Simulation summary

With r2SCAN+rVV10, we obtain for CaHBr (2L) a work of separation W_sep of 0.27 J m-2, a tangential stiffness of 31.4 GPa/nm and an interlayer gap between outermost atomic planes of 2.730 Å.
With r2SCAN+rVV10, we obtain for CuAu(101) on V-ended VB2(0001) (aluminium diboride structure) a W_sep of 4.06 J m-2, an adhesion work (no more than twice the surface energy of the metal) of 2.81 J m-2, an equilibrium contact angle of 0 deg and an interface spacing of 2.11 Å.
Calculations on Immm Sr2PdO3(001) on P21/m PbTi3O7(100) with r2SCAN+rVV10 yield a W_sep of 0.85 J m-2, a d_min (film–substrate) of 2.23 Å and an interfacial dipole of -0.56 eV.
Calculations on C2/c Cu6Sn5(001)/Pnma Ni2Ge(100) with r2SCAN+rVV10 yield a W_sep of 2.36 J m-2, a d_min (film–substrate) of 2.38 Å and a work function of Cu6Sn5 minus that of Ni2Ge of -0.35 eV.
With r2SCAN+rVV10, we obtain for Pm-3m HoRh(100) on I4/mmm TiAl3(001) a W_sep of 4.18 J m-2, a d_min (film–substrate) of 2.37 Å and a work function of HoRh minus that of TiAl3 of -0.23 eV.
Calculations on R-3 ZnPtF6(01-12)/I4122 CdAs2(100) with r2SCAN+rVV10 yield a W_sep of 0.36 J m-2, a d_min (film–substrate) of 2.24 Å and an interfacial dipole of 2.14 eV.
Calculations on Pbam Bi2Al4O9(001)/Fd-3m Si(110), fit 3 with r2SCAN+rVV10 yield a W_sep of 1.13 J m-2, a d_min (film–substrate) of 1.63 Å and an interfacial dipole of -1.69 eV.
With r2SCAN+rVV10, we obtain for Fm-3m PtIn2(111) on Fm-3m ScN(100) (remark: this method failed a lab check: work of separation) a W_sep of 0.82 J m-2.
Calculations on I4/mcm Mo5Ge3(110)/P63/mmc Re(0001) with r2SCAN+rVV10 yield a W_sep of 4.86 J m-2, a d_min (film–substrate) of 2.59 Å and a work function of Mo5Ge3 minus that of Re of -0.444 eV.
Calculations on I213 Hg3S2Cl2(100)/R-3m TlBiTe2(10-14) with r2SCAN+rVV10 yield a W_sep of 0.667 J m-2, a d_min (film–substrate) of 2.66 Å and an interfacial dipole of 1.18 eV.
With r2SCAN+rVV10, we obtain for I4/mcm Fe2B(001)/P-421m AgYTe2(001) (remark: this method failed a lab check: work of separation) a W_sep of 1.39 J m-2.
Calculations on P63mc CdSe(10-10)/P43212 Y2Ge2O7(100) with r2SCAN+rVV10 yield a W_sep of 1.04 J m-2, a d_min (film–substrate) of 2.18 Å and an interfacial dipole of -0.0329 eV.